{"formula": "NiMn5Br12", "sg": "C2/m", "xc": "r2SCAN+U+rVV10", "effective mass of holes in the b direction [mₑ]": 1.6, "hole effective mass along a [mₑ]": 1.6}
{"formula": "InSCl", "sg": "P2_1/c", "xc": "r2SCAN+rVV10", "hull distance [meV atom⁻¹]": 0.0, "energy of cohesion [eV/atom]": 3.43, "D_calc [g/cc]": 4.12}
{"formula": "cubic InP(100) covered by tetragonal TiGa3(001)", "xc": "r2SCAN+rVV10", "d_min (film–substrate) [Å]": 2.43}
{"formula": "Li3NdBi2", "sg": "P-3m1", "case": "(10-10)-oriented surface, Li (out of LiBi) termination above Bi (out of LiBi) and LiNd", "xc": "r2SCAN", "directionally averaged tensile surface stress [N/m]": 0.6}
{"formula": "Sn6Te5", "sg": "C2/m", "case": "(22-1) surface", "xc": "r2SCAN+rVV10", "remark": "perhaps lowered by a distortion", "surface formation energy [J m-2]": 0.2}
{"formula": "TlNpTiO6", "sg": "P312", "xc": "r2SCAN shifted to the HSE06 gap", "refractive index for 589 nm light polarised normal to the c axis": 2.50, "RI at 589 nm (along c)": 2.27}
{"formula": "Nb5AlSb2", "sg": "I4/mcm", "case": "Al_Sb + Sb_Al antisite pair, charge: 0", "xc": "r2SCAN", "ΔE for site exchange of a nearby atom pair [eV]": 0.65}
{"formula": "C21H14BrClN2", "sg": "P-1", "xc": "r2SCAN+rVV10", "m*_DOS (electrons) [mₑ]": 6.8, "electron effective density of states (Nc) at 300 K [cm^-3]": 4.5e+20, "energy offset of the second conduction band from the first [eV]": 0.03, "valence-band hole effective mass [mₑ]": 13, "hole DOS mass m_dh [mₑ]": 8.4, "N_v at 300 K [cm^-3]": 6.1e+20}
{"formula": "SnCGeSi5", "sg": "Pmm2", "case": "+6.75% shear strain between [001] and [010]", "xc": "HSE06", "lowest optical phonon frequency at Γ (imaginary shown as negative) [1/cm]": 72.88}
{"formula": "Hf2Zr3TiN6", "sg": "C2/m", "xc": "r2SCAN", "distance between the nearest titanium and nitrogen atoms [Å]": 2.22, "distance between the nearest hafnium and nitrogen atoms [Å]": 2.23, "distance between the nearest zirconium and nitrogen atoms [Å]": 2.27}
{"formula": "AgCuGa2O4", "sg": "P-6m2", "xc": "HSE06 + spin-orbit coupling", "electrical conductivity per relaxation time σ/τ of the undoped material at 900 K [×10¹⁸ per Ω m s]": 0.00044}
{"formula": "HfPdPtCu", "sg": "I-4m2", "xc": "r2SCAN", "intensity reflection coefficient at 450 nm [%]": 54, "intensity reflection coefficient at 550 nm [%]": 49, "intensity reflection coefficient at 633 nm [%]": 52, "intensity reflection coefficient at 650 nm [%]": 53}
{"formula": "Dy2Cu(SO4)2(TeO3)2", "sg": "P-1", "case": "(011) surface, ending in half a plane of O over half a plane of S2O2, O, half a plane of O and Dy", "xc": "r2SCAN", "surface formation energy [J m-2]": 0.5}
{"formula": "Sr3ZnN2O", "sg": "P4/mmm", "xc": "vdW-DF2", "m_h* (harmonic average over directions) [mₑ]": 0.703}
{"formula": "C6H22B10Ge2", "sg": "P2/c", "xc": "r2SCAN+rVV10", "number of electrons in occupied 4s states per Ge atom": 1.1, "mean energy of the filled germanium 4s states measured from the valence band edge [eV]": -7.60, "number of electrons in occupied 4p states per Ge atom": 2.1, "mean energy of the filled germanium 4p states measured from the valence band edge [eV]": -2.61, "number of electrons in occupied 2p states per B atom": 2.3, "mean energy of the filled boron 2p states measured from the valence band edge [eV]": -3.72}
{"formula": "WOF4", "sg": "I4", "xc": "vdW-DF-cx", "theoretical energy band gap [eV]": 4.3}